Simulation summary

## film of cubic NbC(100) on tetragonal TaO2(110)
r²SCAN+rVV10 results
work of separation W_sep: 1.33 J/m^2
shortest interfacial contact distance: 2.11 angstrom

## Y2(SeO4)3 (R-3c)
r2SCAN results
remark: has imaginary modes
electronic contribution to the dielectric constant: 2.44
refractive index (RI): 1.56
birefringence Δn: 0.014
reflectance R (hν < Eg): 0.048
electronic polarisability: 25.5 Å³ per formula unit
largest ωLO among the polar modes: 1003 1/cm

## Fr2NaAs (P63/mmc)
r²SCAN+rVV10 results
energy above the convex hull: 3 meV atom⁻¹
mass per unit volume: 5.21 g/cm^3
ΔHf (incl. SOC): -0.448 eV atom⁻¹

## zirconium(IV) selenide (ZrSe2) (R-3m), free holes
HSE06+SOC results
peak thermoelectric power factor per relaxation time at room temperature for a thermopower magnitude of 100 μV/K or more: 6.6 ×10¹⁰ W/(m K² s)

## Sn2Ge4SiC (Fmm2)
r2SCAN results
E_f: 0.32 eV atom⁻¹

## Ba2MgAl2Sb4 (C2/m)
r²SCAN+rVV10 results
rate of change of the band gap with pressure: -42.9 meV/GPa
theoretical band gap volume deformation potential: 1.62 eV
theoretical derivative of the smallest direct gap with respect to ln V: 1.57 eV
bulk modulus under hydrostatic loading: 37.8 GPa

## CaZr2TeO8 (Cmmm), Ni on the Zr site
r²SCAN with HSE06 band edges results
emission linewidth at room temperature for electron capture by the -1 charge state: 0.69 eV

## Bi2GeSe4 (R3m), electron transport
r²SCAN+SOC results
remark: The undoped crystal's own electrons and holes change the coefficient by 10 μV/K or more up to 10¹⁹ per cm³ at 300 K, up to 10²⁰ at 600 K and up to 10²⁰ at 900 K, and the second set's often at heavier doping and lower temperature too. Those values, of which some even have their sign reversed, hang on the overlap, and on giving electrons and holes the same relaxation time. r2SCAN can close a real gap. HSE06 gives these bands a gap of 0.03 eV
maximum S²σ/τ at room temperature: 9.5 ×10¹⁰ W/(m K² s)
maximum S²σ/τ at 600 K: 24 ×10¹⁰ W/(m K² s)
maximum S²σ/τ at 900 K: 36 ×10¹⁰ W/(m K² s)

## Co5Ga3 (Cmmm)
r2SCAN results
remark: metallic, and in good metals electrons carry most of the heat
Pugh ratio (K/G): 2.14
longitudinal sound velocity: 5.88 km/s
vt: 3.16 km/s
average sound velocity: 3.52 km/s
Debye temperature TD: 464 K
glass limit of κ_lat: 1.3 W m⁻¹ K⁻¹

## Sr2MnO2Cl2 (I4/mmm)
rVV10 results
lowest ω_opt(Γ) (< 0 if imaginary): 86.79 1/cm

## Cs6GaSb3 (P21/m)
r²SCAN+rVV10 results
Vzz(Ga): 13.0 ×10²¹ V/m²
asymmetry parameter of the electric field gradient at Ga: 0.14
size of the Ga NMR quadrupolar coupling CQ: 53.6 MHz
highest zero-field quadrupole resonance frequency of the Ga nuclei: 26.9 MHz

## GeAs4 (R-3m)
rev-vdW-DF2 results
mass per unit volume: 6.16 g/cm^3
formation energy ΔEcp relative to the most competing phases: 136 meV atom⁻¹
density of states at the Fermi level: 0.48 per eV per atom